Ni3TeSe (P21/m); r²SCAN; bulk elastic modulus 85 GPa
hafnium oxysulfide (P4/nmm); r2SCAN+rVV10; bulk elastic modulus 192 GPa
Ra4HfO6 (R-3c); r²SCAN; bulk elastic modulus 75 GPa
Sr2FeHfO6 (strontium iron hafnium oxide) (P4/mmm); r2SCAN+U; bulk elastic modulus 167 GPa